crystal & symmetry & functional & remark & result \\
\hline
Li11Co6O18 & Fdd2 & r2SCAN+U & the magnetic order is undecided & max. atomic moment 1.00 Bohr magnetons; magnetic polarization J 0.12 T; magnitude of the spin polarization at the Fermi level 95 %; energy gain of the FM state over the most stable alternative spin configuration -3 meV per magnetic atom \\
U2BC2 & I4/mmm & r²SCAN & - & max. atomic moment 0.39 Bohr magnetons; magnetic polarization J 0.00 T; magnitude of the spin polarization at the Fermi level 0.0 %; energy gain of the FM state over the most stable alternative spin configuration -36.1 meV per magnetic atom \\
Fe4Co3 & R-3m & r²SCAN & - & max. atomic moment 3.01 Bohr magnetons; magnetic polarization J 2.44 T; magnitude of the spin polarization at the Fermi level 34 %; energy gain of the FM state over the most stable alternative spin configuration 165 meV per magnetic atom \\
Ni2PtO4 & Imma & r2SCAN+U & - & max. atomic moment 1.67 Bohr magnetons; magnetic polarization J 0.00 T; energy gain of the FM state over the most stable alternative spin configuration -30.2 meV per magnetic atom \\
MnOsF6 & R-3 & r2SCAN+U & - & max. atomic moment 4.22 Bohr magnetons; magnetic polarization J 0.32 T \\
Rb2UBr6 & C2/m & r2SCAN+rVV10 & - & max. atomic moment 1.94 Bohr magnetons; magnetic polarization J 0.00 T \\
GdFe4Ga2Al6 & Immm & r²SCAN & - & max. atomic moment 7.19 Bohr magnetons; magnetic polarization J 0.01 T; magnitude of the spin polarization at the Fermi level 36 %; energy gain of the FM state over the most stable alternative spin configuration -25 meV per magnetic atom \\
Y2Co3 & Cmce & PBE & - & max. atomic moment 1.41 Bohr magnetons; magnetic polarization J 0.00 T; magnitude of the spin polarization at the Fermi level 0.0 %; energy gain of the FM state over the most stable alternative spin configuration -7 meV per magnetic atom \\
CsCuF5 & C2/m & r²SCAN & - & max. atomic moment 0.48 Bohr magnetons; magnetic polarization J 0.00 T; energy gain of the FM state over the most stable alternative spin configuration -6 meV per magnetic atom \\
CeIn & Pm-3m & r²SCAN & - & max. atomic moment 0.92 Bohr magnetons; magnetic polarization J 0.19 T; magnitude of the spin polarization at the Fermi level 21 %; energy gain of the FM state over the most stable alternative spin configuration 1 meV per magnetic atom \\
Ca2EuSiO5 & P4mm & r²SCAN & - & max. atomic moment 6.65 Bohr magnetons; magnetic polarization J 0.76 T; energy gain of the FM state over the most stable alternative spin configuration 0.0 meV per magnetic atom \\
Mn9O10 & P2 & r2SCAN+U & - & max. atomic moment 4.01 Bohr magnetons; magnetic polarization J 0.14 T; energy gain of the FM state over the most stable alternative spin configuration -92 meV per magnetic atom \\